Zn3SSe2 (P-3m1) by DFT (LDA) => unit cell volume 102.4 Å³, number of atoms in the cell 6
GaAlSTe2 (Cc) by DFT (r2SCAN) => unit cell volume 587.0 Å³, number of atoms in the cell 20, volume per atom 29.35 Å³